First-principles data

Crystal  Space group  Theory  Remark  Result
Sn2Si3Ge5  C2, monoclinic  GGA-PBEsol  -  volume of the conventional unit cell 476.3 Å³; number of formula units Z 2
Ta3N2  R-3c  r²SCAN  -  cell volume V (hexagonal axes, Z = 6) 368.1 Å³
TiWRu2  P4/mmm  PET-OMat-S (machine-learned potential)  -  volume of the conventional unit cell (4 atoms) 59.13 Å³; volume per atom 14.78 Å³
Fe2Co13  P-1  r²SCAN  -  volume of the conventional unit cell (Z = 1) 164.2 Å³
LaZnGa  P6_3/mmc, hexagonal  r²SCAN+rVV10  -  cell volume 138.6 Å³; number of atoms in the cell 6; volume per atom 23.10 Å³
ZnN6  P2_1/c, monoclinic  r²SCAN+D3(BJ)  -  unit cell volume 376.9 Å³; number of formula units Z 4
TiSn3S6Se2  R-3m, rhombohedral  r²SCAN  -  cell volume (hexagonal axes, 36 atoms) 858.2 Å³
CaMg2NBi  P4/mmm, tetragonal  LDA  -  unit cell volume 91.17 Å³; number of formula units Z 1; volume per atom 18.23 Å³
Hf2O3Te  Pca21  r²SCAN+rVV10  -  unit cell volume 368.6 Å³; number of atoms in the cell 24; volume per atom 15.36 Å³
Cu2MgSiO4  C2/m, monoclinic  GGA-PBEsol  -  conventional cell volume 162.3 Å³; number of atoms in the cell 16
HfS2  Pnma, orthorhombic  r²SCAN  -  unit cell volume (Z = 4) 214.4 Å³
BaAu2SnTe4  I222, orthorhombic  GAM  doubtful: it relaxed to a cell whose proportions differ from the given one's by over 8%  volume of the conventional unit cell 642.0 Å³; number of atoms in the cell 16; volume per atom 40.12 Å³
Sr2Ca2Cd2P2BiSb  Cm  r²SCAN  -  cell volume 579.0 Å³; number of formula units Z 2
CsMoO(P2O7)  P2_1/c, monoclinic  r²SCAN+U  -  unit cell volume (Z = 4) 740.2 Å³
CoPd2Ni  Cm  SevenNet-l3i5 (machine-learned potential)  -  cell volume V 106.9 Å³; number of atoms in the cell 8
Mg9Nb7O24  R3, rhombohedral  r²SCAN  -  conventional cell volume (hexagonal axes, 120 atoms) 1318 Å³
Cs2Hf2O5  C2/m, monoclinic  r²SCAN  -  unit cell volume (Z = 2) 365.8 Å³
Li2CdPb  R3m, rhombohedral  r²SCAN  -  volume of the unit cell (hexagonal axes) 488.4 Å³; number of atoms in the cell 24; volume per atom 20.35 Å³
Sc2Ni4GaSi3  P-4m2  r²SCAN  -  unit cell volume 139.1 Å³; number of formula units Z 1
YScIn2N4  Fmmm, orthorhombic  GGA-PBE  -  cell volume V 840.7 Å³; number of formula units Z 8
Co2Ga2Ge  P-3m1, trigonal  r²SCAN+rVV10  -  unit-cell volume (5 atoms) 65.80 Å³; volume per atom 13.16 Å³
Au4PbSnP4  Amm2, orthorhombic  MACE-MPA-0 (machine-learned potential)  -  cell volume V (Z = 2) 428.6 Å³; volume per atom 21.43 Å³
MgSc2Pd4Sn  R-3m, rhombohedral  r²SCAN  -  cell volume V (hexagonal axes, 24 atoms) 411.4 Å³
galena (PbS)  -  GGA-PBE  -  cell volume 219.2 Å³; number of formula units Z 4
NiSbAs  Pmn2_1, orthorhombic  LDA  -  cell volume V (Z = 2) 107.1 Å³
V5S8  P312  r²SCAN+rVV10  -  conventional cell volume 629.8 Å³; number of atoms in the cell 39; volume per atom 16.15 Å³
Ca3Ga2O6  I4/mmm, tetragonal  LAK  -  volume of the unit cell (Z = 2) 276.1 Å³
Hf2Ti2N  Cmmm  r²SCAN  -  unit cell volume 165.7 Å³; number of atoms in the cell 10
Pb2STe  Pmmn, orthorhombic  PET-MAD-S 1.6 (machine-learned potential)  -  unit cell volume (8 atoms) 247.3 Å³
trigonal Te  P3_221, trigonal  SevenNet-l3i5+D3(BJ) (machine-learned potential)  doubtful: it relaxed to a cell whose proportions differ from the given one's by over 8%  conventional cell volume (3 atoms) 93.24 Å³
W5Mn  Cmmm, orthorhombic  GGA-PBEsol  -  volume of the conventional unit cell (Z = 2) 179.7 Å³; volume per atom 14.97 Å³
Ta  Pm-3n, cubic  GGA-PBEsol  -  unit-cell volume (8 atoms) 144.6 Å³